{"compound": "Cs3LaDy2Se6", "space_group": "C2/m, No. 12", "method": "r²SCAN+rVV10", "nearest neighbours (Dy–Se) [Å]": 2.89, "nearest neighbours (La–Se) [Å]": 3.01, "nearest neighbours (Cs–Se) [Å]": 3.52}
{"compound": "junction between KSbO3 and NaTaO3 grown on SrTiO3(001)", "method": "a dielectric-dependent hybrid + spin-orbit coupling", "remark": "this method failed a lab check: barrier for electrons", "electron barrier from the first layer into the second [eV]": 3.154}
{"compound": "antimony triselenide", "space_group": "R-3c, No. 167", "system": "(0001) face, Sb termination above 3 Se", "method": "r²SCAN+rVV10", "theoretical gap at face [eV]": 0.11}
{"compound": "ScInAl2O6", "space_group": "P-3m1, No. 164", "method": "r2SCAN meta-GGA", "electronic permittivity by r2SCAN": 3.70}
{"compound": "Pt2PdIn", "space_group": "I-4m2, No. 119", "method": "r2SCAN meta-GGA", "quadrupole coupling size (In) [MHz]": 17.5, "highest NQR line (In) [MHz]": 2.92}
{"compound": "RbIrS2", "space_group": "P63/mmc, No. 194", "method": "DFT (PBEsol)", "elastic constant C13 [GPa]": 43.29, "elastic constant C33 [GPa]": 91.88, "elastic constant C44 [GPa]": 36.06, "Poisson's ratio (Hill average)": 0.266, "longitudinal speed of sound in a polycrystal [km/s]": 4.391, "transverse speed of sound in a polycrystal [km/s]": 2.480}
{"compound": "Y2IrSn4", "space_group": "Amm2", "method": "r2SCAN meta-GGA", "elastic constant (C11) [GPa]": 130, "elastic constant (C12) [GPa]": 47.8, "elastic constant (C13) [GPa]": 61.6, "elastic constant (C22) [GPa]": 119, "elastic constant (C23) [GPa]": 62.7, "elastic constant (C33) [GPa]": 96.2}
{"compound": "Rb3KZn2Pb2", "space_group": "Pm, No. 6", "method": "r2SCAN meta-GGA", "electron mass (along b) [m_e]": 0.35, "electron mass (at 4° from [10−1]) [m_e]": 0.36, "electron mass (at 2° from [101]) [m_e]": 0.93}
{"compound": "RbHg2S2Br", "space_group": "P21/m, No. 11", "method": "r²SCAN+rVV10", "electrons per atom (filled shells, Rb 4p)": 6.0, "band centre from the valence band top (filled shells, Rb 4p) [eV]": -9.46, "electrons per atom (filled shells, Hg 5d)": 9.9, "band centre from the valence band top (filled shells, Hg 5d) [eV]": -6.20, "electrons per atom (filled shells, S 3p)": 4.9, "electrons per atom (filled shells, Br 4p)": 5.8}
{"compound": "Ba6Te3SeS2", "space_group": "C2/m, No. 12", "system": "evaluated at temperature T = 600 K", "method": "r²SCAN+rVV10", "frequency below which heat is carried (50%) [cm-1]": 37, "frequency below which heat is carried (90%) [cm-1]": 79}
{"compound": "Ag2SnTe2Se", "space_group": "Cmc21", "method": "r²SCAN+rVV10", "volume [Å³ per atom]": 31.1}
{"compound": "Na7U5Si4O24", "space_group": "P-1, No. 2", "method": "r²SCAN+U", "energy of formation [eV per atom]": -3.06}
{"compound": "YAg3Pd4O12", "space_group": "Im-3, No. 204", "method": "r2SCAN meta-GGA", "unscreened plasma energy of free electrons [eV]": 3.14, "sunlight absorbed by an opaque piece [%]": 56, "daylight through a 10 nm film [%]": 32, "mean interband ε2 from 800 to 2500 nm": 8.5}
{"compound": "BiPt2O6", "space_group": "P-31m, No. 162", "method": "r2SCAN meta-GGA", "states at the Fermi level [per eV per atom]": 0.23}
{"compound": "Ta3Co8Al", "space_group": "P3m1, No. 156", "method": "r2SCAN meta-GGA", "energy of formation [eV per atom]": -0.14}
{"compound": "CaLa2SnO6", "space_group": "R3", "method": "DFT (PBEsol)", "lowest optical phonon at the zone centre (negative if imaginary) [cm⁻¹]": 102.3, "mean electronic relative permittivity": 4.500, "long-wavelength refractive index (mean over directions)": 2.121, "birefringence (extraordinary less ordinary index)": -0.071}